* trigonal LiSi<sub>5</sub>S (space group P-3m1, no. 164): HSE06 with spin-orbit coupling where it matters mean electron effective mass 0.34 m_e
* rhombohedral NaSbN<sub>2</sub> (space group R-3m, no. 166): PW91+SOC mean electron effective mass 0.20 m_e
* cubic RbKMg<sub>2</sub>F<sub>6</sub> (space group Fm-3m, no. 225): PBE+D4 mean electron effective mass 0.49 m_e
* tetragonal rutile stannic oxide, under biaxial strain of +1.5% in the (001) plane: optB86b-vdW mean electron effective mass 0.17 m_e; vs expt.: unstrained SnO2 (P42/mnm): electron mass 0.3 m_e (density-of-states)